{"compound": "Ca2HfZrO6", "space_group": "P21/c", "system": "self-trapped electron", "method": "r²SCAN", "self-trapping energy [eV]": 0.20, "Ec − Et [eV]": 1.02, "lattice distortion energy [eV]": 0.82}
{"compound": "AgCu₂PSe₄", "space_group": "I4̄2m", "system": "hole self-trapping", "method": "r²SCAN", "remark": "no self-trapped carrier was found", "self-trapping energy [eV]": 0.00}
{"compound": "defect chalcopyrite ZnAl₂Se₄", "system": "electron self-trapping", "method": "r²SCAN", "remark": "no self-trapped carrier was found", "self-trapping energy [eV]": 0.00}
{"compound": "orthorhombic Sr₂Si", "space_group": "Pnma", "system": "electron self-trapping", "method": "r²SCAN", "remark": "no self-trapped carrier was found", "self-trapping energy [eV]": 0.00}
{"compound": "InSiTe₃", "space_group": "C2/m", "system": "hole self-trapping", "method": "r2SCAN+rVV10", "remark": "no self-trapped carrier was found", "self-trapping energy [eV]": 0.00}
{"compound": "LaNb₇O₁₂", "space_group": "P2₁/c", "system": "electron self-trapping", "method": "r²SCAN", "remark": "no self-trapped carrier was found", "self-trapping energy [eV]": 0.00}
{"compound": "BaSi₆N₈", "space_group": "Imm2", "system": "electron self-trapping", "method": "r²SCAN", "remark": "the carrier may be free", "self-trapping energy [eV]": 0.38, "Ec − Et [eV]": 1.16, "lattice distortion energy [eV]": 0.78}
{"compound": "CaAgSbTe3", "space_group": "P21/m", "system": "self-trapped electron", "method": "r2SCAN+rVV10", "remark": "no self-trapped carrier was found", "self-trapping energy [eV]": 0.00}
{"compound": "BiSb₃Se₆", "space_group": "P2₁/m", "system": "hole self-trapping", "method": "r2SCAN+rVV10", "remark": "no self-trapped carrier was found", "self-trapping energy [eV]": 0.00}
{"compound": "Mg₆CdZnO₈", "space_group": "P4/mmm", "system": "electron self-trapping", "method": "r²SCAN", "remark": "no self-trapped carrier was found", "self-trapping energy [eV]": 0.00}
{"compound": "BaAl₄O₇", "space_group": "Pnma", "system": "electron self-trapping", "method": "r²SCAN", "remark": "no self-trapped carrier was found", "self-trapping energy [eV]": 0.00}